Simulation summary

According to PBE, Ti6Co7Ga16 (Fm-3m) has a magnetic moment of 0.00 μB/formula unit. At the r²SCAN+rVV10 level, Rb2PdGe2Cl12 (C2/m) shows a total magnetic moment of 0.00 μB/formula unit. According to r²SCAN+rVV10, CsHgF4 (C2/c) (remark: the magnetic order is undecided) has a magnetic moment of 1.00 μB/formula unit. According to r²SCAN+rVV10, CdInSbTe (R3m) has a net moment of 0.00 μB/formula unit. At the r2SCAN level, Mo2Be2C3 (R-3m) shows a net magnetic moment of 0.00 μB/formula unit. At the vdW-DF-cx level, TlTaS2 (P-6m2) shows a magnetic moment of 0.00 μB/formula unit. According to r2SCAN, U2O2Te (I4/mmm) has a magnetic moment per formula unit of 6.0 μB. According to PBE+U, Gd3AlP3 (Cmce) (remark: another spin order may be lower) has a net moment per formula unit of 21.86 μB. According to PBEsol+SOC, NpOSe (P4/nmm) has a net magnetic moment of 2.66 μB per formula unit. According to r2SCAN, GdAu2Si2 (I4/mmm) (remark: other calculations of this phase find no net moment) has a net magnetic moment of 7.03 μB per formula unit. At the r²SCAN+U level, Ba3FeTa2O9 (C2/m) shows a net moment of 0.00 μB/formula unit. According to r2SCAN, L21 Rh2TiSn (remark: the magnetic order is undecided) has a magnetic moment of 0.99 μB per formula unit. According to r2SCAN, Ni2HfSb (P63/mmc) has a magnetic moment per formula unit of 0.00 μB. At the r2SCAN level, PbP (Pmma) shows a net magnetic moment of 0.00 μB per formula unit. According to PBEsol, MnAl2 (P4/mmm) (remark: other calculations of this phase find no net moment) has a total magnetic moment of 1.20 μB per formula unit. According to PBEsol, MnFe3PtNi (Pmm2) (remark: doubtful; another spin order may be lower) has a total magnetic moment of 5.63 μB/formula unit. According to RPBE, O3-NaNiO2 (R-3m) (remark: another spin order may be lower) has a total spin moment of 1.0 μB/formula unit. At the r2SCAN level, NbMnAs (Pnma) shows a magnetic moment per formula unit of 0.00 μB. According to r²SCAN+U, Sr3NiRhO6 (R-3c) has a total magnetic moment of 1.00 μB/formula unit. According to PBE, Mn3Pt4Ga (P4/mmm) has a net magnetic moment of 0.00 μB per formula unit. At the r2SCAN level, Mn3PdN antiperovskite shows a magnetic moment of 0.00 μB per formula unit. At the B3LYP level, Sc2BiFeO6 (Cm) (remark: another spin order may be lower) shows a total spin moment of 5.0 μB per formula unit. According to r²SCAN+rVV10, RhNbO4 (I41md) has a total spin moment of 0.00 μB per formula unit. According to PBEsol+SOC, FeCo4Si2 (R-3m) (remark: another spin order may be lower) has a total spin moment of 4.36 μB/formula unit.